| Compound | Space group | Theory | Result |
|---|---|---|---|
| ZrSSe | C2/m | r2SCAN+D3(BJ) | unit cell volume 291.5 Å³; number of formula units Z 4 |
| ordered Hf<sub>0.25</sub>Zr<sub>0.75</sub>O<sub>2</sub> | Amm2 | DFT (PBE) | unit cell volume (24 atoms) 275.2 Å³ |
| Cu<sub>6</sub>CaGe<sub>2</sub> | P4/mmm | DFT (PBEsol) | unit cell volume 130.5 Å³; number of atoms in the cell 9 |
| GaZnAuTi | Pmmm | PET-OMat-S (machine-learned potential) | unit cell volume (Z = 1) 64.38 Å³; volume per atom 16.09 Å³ |
| Mo<sub>2</sub>VSi | P4<sub>2</sub>/mmc | DFT (r2SCAN) | unit cell volume 112.1 Å³; number of formula units Z 2 |
| Ir<sub>2</sub>WNb<sub>3</sub>Ta<sub>4</sub> | Amm2 | hybrid DFT (HSE06) | unit cell volume (Z = 2) 337.1 Å³ |
| Bi<sub>2</sub>GaIn | Ama2 | MACE-MPA-0 (machine-learned potential) | unit cell volume 1143 Å³; number of formula units Z 8; volume per atom 35.71 Å³ |
| nickel orthotellurate | R3 | r2SCAN+U | unit cell volume (hexagonal axes) 312.9 Å³; number of atoms in the cell 30; volume per atom 10.43 Å³ |
| InAlGa2P3As | Pm | hybrid DFT (HSE06) | unit cell volume 177.8 Å³; number of formula units Z 1 |
| ZnCdTe<sub>2</sub> | P-4m2 | DFT (PBE) | unit cell volume 131.0 Å³; number of formula units Z 1; volume per atom 32.74 Å³ |
| AuKSe | Cmcm | BEEF-vdW | unit cell volume (Z = 4) 391.3 Å³ |
| LuH<sub>2</sub>S<sub>2</sub>Cl | P2<sub>1</sub>/m | hybrid DFT (HSE06) | unit cell volume (12 atoms) 225.8 Å³ |
| MoNbNaO<sub>6</sub> | P1 | DFT (r2SCAN) | unit cell volume (18 atoms) 231.8 Å³ |
| CoLiSbO<sub>4</sub> | Imma | DFT (r2SCAN) | unit cell volume (Z = 4) 308.8 Å³; volume per atom 11.03 Å³ |
| BiAuK<sub>2</sub>Cs<sub>2</sub> | Pmn2<sub>1</sub> | r2SCAN+rVV10 | unit cell volume (Z = 2) 491.9 Å³ |
| Ga<sub>3</sub>AsBi<sub>2</sub> | Imm2 | PET-MAD-S 1.6 (machine-learned potential) | unit cell volume 344.8 Å³; number of formula units Z 2 |
| LaNi | Cmcm | DFT (r2SCAN) | unit cell volume (8 atoms) 181.9 Å³ |
| Al<sub>4</sub>Hf<sub>5</sub>NaC<sub>8</sub> | R-3m | DFT (r2SCAN) | unit cell volume (hexagonal axes) 668.5 Å³; number of formula units Z 3 |
| Al<sub>2</sub>YN<sub>3</sub> | P-3m1 | r2SCAN+rVV10 | unit cell volume (6 atoms) 61.72 Å³ |
| ordered Sr<sub>0.5</sub>Ca<sub>0.5</sub>AlO<sub>3</sub> | P4/mmm | DFT (PBE) | unit cell volume (10 atoms) 109.3 Å³ |
| AlNiAg<sub>2</sub>O<sub>4</sub> | P2/m | DFT (r2SCAN) | unit cell volume (Z = 1) 89.20 Å³ |
| ThOF2 | Pnma | DFT (r2SCAN) | unit cell volume 223.8 Å³; number of atoms in the cell 16 |
| MnPd3Ni12 | P4/mmm | PET-OMat-S (machine-learned potential) | unit cell volume (Z = 1) 189.1 Å³ |
| Be2SiC2 | Ibca | DFT (r2SCAN) | unit cell volume (Z = 16) 668.0 Å³ |